Simulation summary

- Ra2AmIrO6 [Fm-3m]: r²SCAN distance to the convex hull 3 meV per atom, atomisation energy per atom 5.35 eV atom⁻¹, DOS(E_F) 0.22 per eV per atom, band-structure Sommerfeld coefficient γ_band 5.2 mJ/(mol K²), crystallographic density D_x 10.63 g/cm3, formation energy per atom including spin-orbit coupling -2.462 eV atom⁻¹
- monoclinic TiTaNb3 [C2/m, no. 12]: r²SCAN distance to the convex hull 19 meV per atom, atomisation energy per atom 6.37 eV atom⁻¹, DOS(E_F) 1.42 per eV per atom, band-structure Sommerfeld coefficient γ_band 16.70 mJ/(mol K²), crystallographic density D_x 9.45 g/cm3, formation energy per atom including spin-orbit coupling 0.014 eV atom⁻¹
- monoclinic La2Y3Ir2 [C2/m, no. 12]: r²SCAN distance to the convex hull 29 meV per atom, atomisation energy per atom 5.55 eV atom⁻¹, DOS(E_F) 0.97 per eV per atom, band-structure Sommerfeld coefficient γ_band 16.03 mJ/(mol K²), crystallographic density D_x 7.74 g/cm3, formation energy per atom including spin-orbit coupling -0.611 eV atom⁻¹
- orthorhombic Co2RhAl8 [Immm, no. 71]: r²SCAN distance to the convex hull 87 meV per atom, atomisation energy per atom 4.40 eV atom⁻¹, DOS(E_F) 0.21 per eV per atom, band-structure Sommerfeld coefficient γ_band 5.4 mJ/(mol K²), crystallographic density D_x 4.78 g/cm3
- tetragonal NiIr3 [P4/mmm, no. 123]: r²SCAN distance to the convex hull 33 meV per atom, atomisation energy per atom 6.48 eV atom⁻¹, DOS(E_F) 0.95 per eV per atom, band-structure Sommerfeld coefficient γ_band 8.96 mJ/(mol K²), crystallographic density D_x 19.8 g/cm3, formation energy per atom including spin-orbit coupling 0.015 eV atom⁻¹
- tetragonal CrRh6Zn [P4/mmm, no. 123]: r²SCAN distance to the convex hull 34 meV per atom, atomisation energy per atom 4.85 eV atom⁻¹, DOS(E_F) 1.07 per eV per atom, band-structure Sommerfeld coefficient γ_band 20.16 mJ/(mol K²), crystallographic density D_x 11.24 g/cm3
- hexagonal Hf3Co2In3 [P-62m, no. 189]: r²SCAN distance to the convex hull 10 meV per atom, atomisation energy per atom 4.81 eV atom⁻¹, DOS(E_F) 0.47 per eV per atom, band-structure Sommerfeld coefficient γ_band 8.80 mJ/(mol K²), crystallographic density D_x 11.16 g/cm3, formation energy per atom including spin-orbit coupling -0.343 eV atom⁻¹
- tetragonal Gd3Al2 [P42/mnm, no. 136]: r²SCAN distance to the convex hull 0.0 meV per atom, atomisation energy per atom 4.26 eV atom⁻¹, DOS(E_F) 0.52 per eV per atom, band-structure Sommerfeld coefficient γ_band 6.15 mJ/(mol K²), crystallographic density D_x 6.58 g/cm3; vs experiment: Gd3Al2 (phase not stated): density 6.549 g/cm³ (X-ray density)